When hexagonal V₃In intermetallic (#194) is calculated with MACE-MPA-0 (machine-learned potential), the ΔE_f is 0.14 eV per atom.
We ran DFT-HSE06 on the (010) surface of monoclinic MoO₇Te₂ (#14) (O termination above O, Te, O and MoO, from the bulk band edges) and found that its valence band maximum below the vacuum level is 8.56 eV.
When cubic francium sodium terbium iodide Fr₂NaTbI₆ (#225) is calculated with r²SCAN+rVV10, the ΔE_f is -1.67 eV per atom.
We ran r²SCAN+rVV10 on monoclinic AsGe₃P₂ (#12) and found that its valence-band density-of-states effective mass is 0.86 m_0, its N_v at room temperature is 2e+19 cm^-3 and its ΔE(VB1–VB2) is 0.51 eV.